PdS2O5 (space group C2/c), +2.4% biaxial strain in the (010) plane, other dimensions held | DFT-HSE06 | computed smallest direct gap: 2.503 eV
C₆N₆S₃ (space group P2₁/m) | HSE06+D3(BJ) | computed smallest direct gap: 1.748 eV
Mg4Si3GeN8 (space group P1) | mTASK | computed smallest direct gap: 5.988 eV
ordered ZnS₀.₅Te₀.₅ (space group P3m1), -2.4% biaxial strain in the (11-20) plane | DFT-HSE06 | computed smallest direct gap: 1.157 eV | strain energy: 9.494 meV atom⁻¹ | average in-plane normal stress (+ tensile, − compressive): -2.601 GPa